Simulation summary

compound; symmetry; method; remark; result
Tl2PbSe3; No. 12; PBEsol; -; "volume of the unit cell 646.2 Å³; number of atoms in the cell 24"
PtSeTe; No. 156; PW91; -; "volume of the unit cell 69.89 Å³; number of atoms in the cell 3"
Dy2UC3; No. 12; r2SCAN; -; volume of the unit cell (Z = 4) 383.3 Å³
C6H9N3S2; P21; rVV10; -; volume of the unit cell (40 atoms) 461.9 Å³
Yb2NiGa; No. 38; r2SCAN; -; "volume of the unit cell (8 atoms) 175.8 Å³; volume per atom 21.97 Å³"
Y2InN3; I4/mmm; LDA; -; "volume of the unit cell (Z = 2) 161.8 Å³; volume per atom 13.48 Å³"
copper indium telluride; No. 160; PBEsol; -; "volume of the unit cell (hexagonal axes, 12 atoms) 353.2 Å³; volume per atom 29.44 Å³"
HfTaB2; Amm2; rev-vdW-DF2; -; "volume of the unit cell 96.03 Å³; number of formula units Z 2"
Co8Li3ZnGe4; No. 139; PBEsol; -; volume of the unit cell (32 atoms) 354.7 Å³
YGe3; No. 221; r2SCAN; -; "volume of the unit cell (Z = 1) 79.56 Å³; volume per atom 19.89 Å³"
SrNi9; No. 147; r2SCAN; -; "volume of the unit cell (Z = 3) 445.8 Å³; volume per atom 14.86 Å³"
NbAu2; No. 139; r2SCAN+rVV10; -; "volume of the unit cell (Z = 2) 103.8 Å³; volume per atom 17.31 Å³"
Hf4Zr2NbN7; No. 12; PBE; -; "volume of the unit cell (Z = 2) 327.4 Å³; volume per atom 11.69 Å³"
rock-salt vanadium nitride; -; LDA; -; "volume of the unit cell 66.80 Å³; number of formula units Z 4"
CaNd3Ta2N6; C2/m; r2SCAN; -; volume of the unit cell (Z = 2) 330.2 Å³
C10H18O4Sn2; No. 2; r2SCAN+rVV10; -; "volume of the unit cell 678.6 Å³; number of formula units Z 2; volume per atom 9.980 Å³"
Mg5S4Te; I-4m2; r2SCAN+D3(BJ)-ATM; -; volume of the unit cell (20 atoms) 486.0 Å³
Zr4Ir4Fe3Co; No. 10; PBEsol; -; volume of the unit cell (Z = 1) 181.5 Å³
MgRuGa; No. 38; PBEsol; -; volume of the unit cell (12 atoms) 175.6 Å³
Ta4NBr; No. 99; PBE; -; "volume of the unit cell 102.5 Å³; number of atoms in the cell 6"
barium manganese tungstate; No. 139; PET-OMat-S (machine-learned potential); not the ground state; "volume of the unit cell 289.7 Å³; number of formula units Z 2"
Hf2MoSb; No. 123; MS1; -; "volume of the unit cell 77.85 Å³; number of atoms in the cell 4; volume per atom 19.46 Å³"
ScIn2Ga2N5; No. 44; PBEsol; -; "volume of the unit cell 270.2 Å³; number of formula units Z 2"
TlCr5Se8; C2/m; RPBE; -; "volume of the unit cell 639.2 Å³; number of atoms in the cell 28"
gamma-Si3N4; Fd-3m; PBE; -; volume of the unit cell (Z = 8) 472.8 Å³
Cs4Pb9; No. 107; PBE; -; "volume of the unit cell 1291 Å³; number of atoms in the cell 26; volume per atom 49.67 Å³"
Y4O4Br3Cl; No. 107; SevenNet-0 (machine-learned potential); -; volume of the unit cell (24 atoms) 551.7 Å³
BaCuZnSn; No. 160; SevenNet-0 (machine-learned potential); -; "volume of the unit cell (hexagonal axes) 313.7 Å³; number of atoms in the cell 12"
sodium zinc orthosilicate; No. 7; r2SCAN; -; "volume of the unit cell 199.4 Å³; number of formula units Z 2"
LiAlCu6; No. 123; SevenNet-l3i5 (machine-learned potential); -; "volume of the unit cell 98.20 Å³; number of formula units Z 1"
MoCuGa4; No. 139; r2SCAN; -; "volume of the unit cell 208.7 Å³; number of formula units Z 2; volume per atom 17.39 Å³"
CsRbAu6Se4; No. 8; r2SCAN; -; "volume of the unit cell 618.3 Å³; number of formula units Z 2"